DFT results

Compound	Functional	Valence offset (film less substrate) [eV]	Conduction offset (film less substrate) [eV]
Pnma Ca2Si(001) on P21 Te2O5(100)	r²SCAN+rVV10 with HSE06 band edges	3.63	0.97